Formula  Symmetry  Theory  Remark  B/G ratio  Speed of sound (longitudinal) [km s⁻¹]  Transverse wave speed c<sub>T</sub> [km s⁻¹]  Average sound speed v<sub>avg</sub> [km s⁻¹]  T<sub>Debye</sub> [K]  Theoretical minimum κ<sub>L</sub> [W m⁻¹ K⁻¹]
tetragonal LaCuGeF  P4/nmm  DFT-r2SCAN  metallic, and in good metals electrons carry most of the heat  1.98  4.86  2.67  2.97  340  0.84
monoclinic lead fluoride sulfate (Pb<sub>2</sub>(SO<sub>4</sub>)F<sub>2</sub>)  C2/c  DFT-r2SCAN  -  3.73  3.75  1.67  1.88  230  0.66
MgCrF4  C2/c  r2SCAN+U  -  1.73  5.58  3.19  3.54  463  1.3
Li6Nb2O7  P-1  DFT-r2SCAN  -  1.53  7.09  4.19  4.64  645  1.9
orthorhombic Co<sub>3</sub>Al<sub>2</sub>B<sub>2</sub>  Cmmm  DFT-r2SCAN  metallic, and in good metals electrons carry most of the heat  1.66  7.74  4.48  4.97  694  2.0
tetragonal La<sub>7</sub>BiSb<sub>2</sub>N<sub>2</sub>  I4/mmm  r2SCAN+rVV10  metallic, and in good metals electrons carry most of the heat  2.06  3.95  2.14  2.39  234  0.50
monoclinic MgSnSb  Cm  r2SCAN+rVV10  metallic, and in good metals electrons carry most of the heat  2.21  3.58  1.90  2.13  200  0.41
hexagonal Ta<sub>2</sub>CrB<sub>6</sub>  P6/mmm  DFT-r2SCAN  metallic, and in good metals electrons carry most of the heat  1.30  7.41  4.56  5.04  728  2.2
trigonal SrTiTeO<sub>6</sub>  P312  DFT-r2SCAN  -  2.18  5.91  3.15  3.52  436  1.2
Nb2Co6B  Fm-3m  DFT-r2SCAN  metallic, and in good metals electrons carry most of the heat  2.09  6.33  3.42  3.82  509  1.5
tetragonal SrMg<sub>2</sub>Hf<sub>2</sub>O<sub>7</sub>  I4/mmm  DFT-r2SCAN  -  1.69  6.58  3.79  4.21  541  1.5
hexagonal La<sub>3</sub>BeAlS<sub>7</sub>  P6<sub>3</sub>  DFT-r2SCAN  -  1.77  4.94  2.81  3.12  329  0.74